DFT results

Crystal	Space group	Functional	Remark	Result
HfPtCuIn	F-43m	PET-OMat-S (machine-learned potential)	-	conventional cell volume (Z = 4) 276.4 Å³
W2PtSi3	Cm	PET-OMAD-S (machine-learned potential)	-	conventional cell volume 168.1 Å³; number of formula units Z 2
CaPt2GaGe	I4mm	LDA	-	conventional cell volume 177.5 Å³; number of atoms in the cell 10; volume per atom 17.75 Å³
Sc2Rh3Ge5	Cmc21	r²SCAN	-	conventional cell volume (40 atoms) 657.6 Å³; volume per atom 16.44 Å³
Cr5Co11Ga8	P-42m	r²SCAN	-	conventional cell volume (Z = 1) 283.0 Å³
CsIO3	R3m	PBE0	-	conventional cell volume (hexagonal axes) 318.4 Å³; number of atoms in the cell 15; volume per atom 21.23 Å³
CuNiS2	P63/mmc	PBEsol	-	conventional cell volume 127.3 Å³; number of formula units Z 2
rutile FeF2	-	r2SCAN+U	-	conventional cell volume 73.50 Å³; number of formula units Z 2; volume per atom 12.25 Å³
InBi	P4/nmm	rev-vdW-DF2	-	conventional cell volume (Z = 2) 126.1 Å³
YNiHfN3	C2/m	r²SCAN	-	conventional cell volume 273.1 Å³; number of formula units Z 4
Cs2As4O7	C2	r²SCAN	-	conventional cell volume (Z = 2) 588.1 Å³
BeAgVO4	I-4	r2SCAN-L	-	conventional cell volume 182.5 Å³; number of atoms in the cell 14
Y6Pb3O2	I4/mmm	MACE-MPA-0 (machine-learned potential)	-	conventional cell volume (Z = 2) 554.1 Å³
θ-CuGa2	-	PBEsol	-	conventional cell volume (Z = 1) 45.26 Å³
Be3Hg2ZnSe6	P3m1	HSE06	-	conventional cell volume 262.3 Å³; number of formula units Z 1
ZrTaNb6	Amm2	MACE-MPA-0 (machine-learned potential)	-	conventional cell volume 301.6 Å³; number of formula units Z 2; volume per atom 18.85 Å³
SrMgGe	Pnma	PBEsol	-	conventional cell volume (12 atoms) 301.8 Å³
RhIr2	Pnma	HSE06	-	conventional cell volume 165.6 Å³; number of atoms in the cell 12; volume per atom 13.80 Å³
SiZrCrN3	P3m1	MACE-MPA-0 (machine-learned potential)	-	conventional cell volume (Z = 1) 57.42 Å³
K3TaS4	Pnma	r2SCAN+rVV10	-	conventional cell volume (32 atoms) 916.8 Å³
SiGe5C4	Cm	GFN1-xTB (tight binding)	doubtful: it relaxed to a cell whose proportions differ from the given one's by over 8%	conventional cell volume 285.4 Å³; number of formula units Z 2; volume per atom 14.27 Å³
Ag8Se	I4/mmm	r2SCAN+rVV10	-	conventional cell volume (18 atoms) 313.9 Å³
RbMnF5	Pmc21	PBE+U	-	conventional cell volume (28 atoms) 466.2 Å³
Cs2InBiI6	R3	HSE06	doubtful	conventional cell volume (hexagonal axes, 30 atoms) 1508 Å³